Simulation summary

formula; symmetry; theory; result
rhombohedral NbLiO₃; R3c; GGA-PBE; "cell volume V (hexagonal axes) 327.0 Å³; number of formula units Z 6"
Ni₂GeSi; Pmc2₁; MACE-MPA-0 (machine-learned potential); "cell volume V 102.9 Å³; number of formula units Z 2"
Ti₂YLaO₆; P4/mmm; mBEEF; cell volume V (Z = 1) 118.4 Å³
Al₂InScO₆; R3; GGA-PBE; "cell volume V (hexagonal axes) 309.1 Å³; number of atoms in the cell 30; volume per atom 10.30 Å³"